We ran r²SCAN on Ba₂RuGe₃ (space group P-62m) and found that its total magnetic moment is 0.00 μB/formula unit.
We ran r²SCAN on TbMnC₂ (space group Amm2) (remark: 4f moments left out) and found that its net magnetic moment is 2.49 μB/formula unit.
We ran GGA-PBEsol on Co₃Mn₂Al₂Ni (space group P-4m2) (remark: another spin order may be lower) and found that its total spin moment is 8.94 μB per formula unit.
When TiCoPtAl (space group F-43m) is calculated with OFR2, the magnetic moment is 1.98 μB/formula unit.
When Cu₂CoSnS₄ (space group Fmm2) is calculated with SCAN, the net magnetic moment is 0.00 μB per formula unit.
We ran GGA-PBE on Mn₆AgZnC₂ (space group P4/mmm) (remark: another spin order may be lower) and found that its magnetic moment per formula unit is 14.61 μB.
We ran r2SCAN+rVV10 on Cs₆Fe₄O₉ (space group C2) and found that its total magnetic moment is 0.00 μB/formula unit.
When NdMo₂O₇ (space group Pnma) is calculated with r²SCAN (remark: 4f moments left out), the magnetic moment per formula unit is 0.00 μB.